First-principles data

Q: What does r2SCAN+rVV10 give for Fm-3m RbCl(100) on Amm2 BaTiO3(100)?
A: The separation work is 0.404 J/m², the closest atomic contact across the interface is 2.61 Å and the interfacial dipole energy is -0.861 eV.

Q: What does r2SCAN with spin–orbit coupling give for hole carriers in Sr₂Ca₂Bi₂Se (space group I4/mmm, tetragonal) (remark: The undoped crystal's own electrons and holes change the coefficient by 10 μV/K or more up to 10¹⁸ per cm³ at 900 K, and the second set's often at heavier doping and lower temperature too. Those values hang on the gap, and on giving electrons and holes the same relaxation time. r2SCAN usually makes a gap too narrow. HSE06 gives these bands a gap of 0.48 eV)?
A: The Seebeck coefficient α for a doping density of 1e+18/cm³ at 600 K is 453 μV/K, the Seebeck coefficient α for a doping density of 1e+19/cm³ at 600 K is 270 μV/K and the Seebeck coefficient α for a doping density of 1e+20/cm³ at 600 K is 130 μV/K.